First-principles data

compound & space group & functional & result \\
\hline
RbNpSe2 & R-3m & r²SCAN+rVV10 shifted to the HSE06 gap & n$_∞$ 2.41; electronic contribution to the dielectric constant 5.80; index of refraction at 589 nm 2.75; optical birefringence (λ → ∞) 0.445; refractive-index anisotropy at 589 nm 0.970; threshold energy for direct absorption of 1 per micrometer 1.67 eV \\
Ba2CuUS5 & Cmc21 & r²SCAN+rVV10 shifted to the HSE06 gap & n$_∞$ 2.56; electronic contribution to the dielectric constant 6.57; index of refraction at 589 nm 2.71; optical birefringence (λ → ∞) 0.275; refractive-index anisotropy at 589 nm 0.335; threshold energy for direct absorption of 1 per micrometer 1.18 eV \\
CuCd$_3$Cl$_8$ & C2/m & r²SCAN+rVV10 shifted to the HSE06 gap & n$_∞$ 1.84; electronic contribution to the dielectric constant 3.38; index of refraction at 589 nm 1.88; optical birefringence (λ → ∞) 0.076; refractive-index anisotropy at 589 nm 0.087; threshold energy for direct absorption of 1 per micrometer 3.02 eV \\
Ca$_2$LaBiO$_6$ & P2$_1$/c & r²SCAN shifted to the HSE06 gap & n$_∞$ 2.00; electronic contribution to the dielectric constant 4.00; index of refraction at 589 nm 2.06; optical birefringence (λ → ∞) 0.049; refractive-index anisotropy at 589 nm 0.054; ν$_d$ 24 \\
beta-Ti(H$_2$PO$_4$)(PO$_4$) & - & r²SCAN+rVV10 shifted to the HSE06 gap & n$_∞$ 1.73; electronic contribution to the dielectric constant 3.00; index of refraction at 589 nm 1.77; optical birefringence (λ → ∞) 0.055; refractive-index anisotropy at 589 nm 0.063; ν$_d$ 28 \\
ZnNi$_9$O$_{10}$ & P$\bar{1}$ & r²SCAN+U shifted to the HSE06 gap & n$_∞$ 2.18; electronic contribution to the dielectric constant 4.74; index of refraction at 589 nm 2.24; optical birefringence (λ → ∞) 0.002; refractive-index anisotropy at 589 nm 0.002; ν$_d$ 25 \\
Ba$_2$Ag$_2$NpS$_5$ & C2/m & r²SCAN+rVV10 shifted to the HSE06 gap & n$_∞$ 2.45; electronic contribution to the dielectric constant 6.02; index of refraction at 589 nm 2.71; optical birefringence (λ → ∞) 0.089; refractive-index anisotropy at 589 nm 0.166; threshold energy for direct absorption of 1 per micrometer 2.24 eV \\
C$_8$H$_7$NO$_6$ & P2$_1$/m & r²SCAN+rVV10 shifted to the HSE06 gap & n$_∞$ 1.69; electronic contribution to the dielectric constant 2.87; index of refraction at 589 nm 1.72; optical birefringence (λ → ∞) 0.393; refractive-index anisotropy at 589 nm 0.424; ν$_d$ 31 \\
CsPaUO$_6$ & Imma & r²SCAN shifted to the HSE06 gap & n$_∞$ 1.93; electronic contribution to the dielectric constant 3.73; index of refraction at 589 nm 1.98; optical birefringence (λ → ∞) 0.006; refractive-index anisotropy at 589 nm 0.003; ν$_d$ 25 \\